Simulation summary

HISS gives tetragonal Al2WTi3 (P4/mmm) a cell volume V (6 atoms) of 95.22 Å³. DFT-LDA predicts that tetragonal Zn5CdP4 (P-42m) has a conventional cell volume (10 atoms) of 182.4 Å³. HSE06 hybrid DFT gives Pb5Ta4O15 (P-3m1) a unit cell volume (Z = 1) of 325.2 Å³. DFT (PBEsol) predicts that monoclinic CrMo2Nb3C5N (Cm) (remark: not the ground state) has a unit cell volume (24 atoms) of 252.1 Å³. DFT (PBEsol) gives Y3RhIn2Al3 (P-62m) a volume of the unit cell of 191.2 Å³ and a number of atoms in the cell of 9. MACE-MPA-0 (machine-learned potential) predicts that orthorhombic YbCs2BrCl3 (Cmme) has a volume of the unit cell of 1091 Å³ and a number of formula units Z of 4. DFT (PBEsol) predicts that tetragonal Ta4BaC6 (P4/mmm) has a unit cell volume (Z = 1) of 162.9 Å³. r²SCAN+D3 gives orthorhombic zirconium nitride iodide (ZrNI) (Cmcm) a volume of the unit cell (36 atoms) of 833.4 Å³ and a volume per atom of 23.15 Å³. r2SCAN meta-GGA gives Sr2FeTiO6 (Fm-3m) a unit cell volume (Z = 4) of 463.6 Å³ and a volume per atom of 11.59 Å³. r2SCAN meta-GGA predicts that Re2CuAl2 (I4/mmm) has a cell volume (Z = 2) of 137.6 Å³. DFT (PBE) predicts that orthorhombic ZrSi2O6 (C222) has a cell volume (Z = 2) of 313.3 Å³ and a volume per atom of 17.40 Å³. MACE-MPA-0 (machine-learned potential) gives tetragonal Al2ScGaN4 (I-4m2) a unit cell volume of 155.2 Å³ and a number of formula units Z of 2. N12 gives trigonal GaScSi2 (P-3m1) a volume of the conventional unit cell of 133.0 Å³ and a number of formula units Z of 2. DFT (PBEsol) gives Pb2ZrTiO6 (P4/mmm) a conventional cell volume of 131.4 Å³, a number of atoms in the cell of 10 and a volume per atom of 13.14 Å³. Vashishta (force field) predicts that wurtzite InP (P63mc) has a volume of the conventional unit cell (Z = 2) of 103.4 Å³. LAK gives orthorhombic bismuth orthophosphate (BiPO4) (Cmcm) a unit cell volume (24 atoms) of 326.0 Å³ and a volume per atom of 13.58 Å³. MACE-MPA-0 (machine-learned potential) gives rhombohedral Ga3TiO6 (R3) a volume of the conventional unit cell (hexagonal axes) of 308.2 Å³, a number of atoms in the cell of 30 and a volume per atom of 10.28 Å³. r²SCAN+rVV10 gives NbFeNiAs (Pnma) a volume of the unit cell (Z = 4) of 216.3 Å³ and a volume per atom of 13.52 Å³. r²SCAN+rVV10 predicts that rhombohedral germanium(II) selenide (GeSe) (R-3m) has a volume of the unit cell (hexagonal axes) of 286.6 Å³, a number of formula units Z of 6 and a volume per atom of 23.88 Å³. r2SCAN meta-GGA predicts that ThCr2Si2-type Co2SrSi2 (I4/mmm) has a cell volume V of 165.6 Å³ and a number of formula units Z of 2. BEEF-vdW gives Co2AuCuN (P4/mmm) (remark: not the ground state) a unit cell volume (5 atoms) of 58.79 Å³. DFT (PBEsol) gives Co2Pd3Ni4 (C2/m) a conventional cell volume (18 atoms) of 214.7 Å³. SevenNet-l3i5 (machine-learned potential) predicts that cubic MnAgSi (F-43m) has a unit cell volume (Z = 4) of 216.9 Å³ and a volume per atom of 18.08 Å³. r²SCAN+rVV10 predicts that trigonal InRbSi2S6 (P32) has a unit-cell volume of 737.1 Å³ and a number of atoms in the cell of 30.